Simulation summary

formula  symmetry  method  result
CdHgTe2  P-4m2  LDA  volume of the conventional unit cell 133.6 Å³; number of formula units Z 1; volume per atom 33.40 Å³
CsK$_{5}$P$_{2}$  P3m1  PET-OMAD-S (machine-learned potential)  unit-cell volume 285.5 Å³; number of formula units Z 1
Ru$_{3}$Ir$_{2}$Co  P-3m1  r²SCAN  cell volume V 80.66 Å³; number of formula units Z 1
Hf$_{7}$WGa$_{8}$Ge$_{8}$  Pm  r²SCAN  cell volume V 415.0 Å³; number of formula units Z 1
AlGaN$_{2}$  P3m1  HSE06  cell volume V 105.3 Å³; number of formula units Z 3
CeIr$_{3}$B$_{2}$  P6/mmm  MACE-MPA-0 (machine-learned potential)  cell volume V (Z = 1) 82.04 Å³
Zr$_{4}$Mn$_{2}$Ge$_{5}$  Ibam  r²SCAN  cell volume 775.3 Å³; number of formula units Z 4
Ba2TiOF6  Cc  GGA-PBEsol  unit-cell volume (Z = 4) 608.2 Å³; volume per atom 15.20 Å³